Computed values

ScCu2In (P63/mmc)
functional: r2SCAN
calculated bandgap: 0.00 eV

Sr3Yb2As3(10-10) slab (P6_3/mcm, hexagonal)
functional: r2SCAN
molecular NH3 adsorption energy (DFT, r2SCAN): -0.71 eV

Na2UMoO6 (P21/c)
functional: r²SCAN+U
average spin moment m_s per Mo site including the moments it induces: 2 Bohr magnetons

MgAu4Zn2Al (R-3m, rhombohedral)
functional: r2SCAN
electronic density of states N(E_F) with SO coupling: 0.24 per eV per atom

Mg3HfTa6O20 (Cmmm, orthorhombic)
functional: HSE06
E_form: -3.02 eV atom⁻¹

CaZn4Ge3 (P4/mmm, tetragonal)
functional: r2SCAN
Ge–Ge nearest-neighbor distance: 2.47 Å
minimum Zn–Ge interatomic distance: 2.53 Å
minimum Ca–Ge interatomic distance: 3.29 Å

Rb3V(PO4)2 (P-3m1)
functional: r²SCAN+U
energy above hull (E_hull): 0.0 meV per atom
ρ: 4.03 g/cc

Ba2SiGeO6 (P21)
functional: HSE06
volume: 16.7 Å^3/atom

BaIn2As2 (P2_1/m, monoclinic)
functional: r²SCAN+rVV10
rate of change of the band gap with pressure: 43.6 meV/GPa
calculated bandgap volume deformation potential α_V: -1.77 eV
calculated volume deformation potential of the minimum direct band gap: -2.01 eV
bulk modulus B: 40.5 GPa

Mg2Rh4AlSn (P4/mmm, tetragonal)
functional: r2SCAN
L*: 78
color coordinate a*: -3
b* (CIELAB color): 5
CIELAB chroma C*: 6

CaScPd2(001) slab (P4/mmm, tetragonal)
functional: r2SCAN
surface energy σ: 1.00 J/m^2

Ti3Bi (C2, monoclinic), V_Ti (q = 0) (11-fold site), 32-atom cell, Ti-rich
functional: r2SCAN
energy of formation: 1.88 eV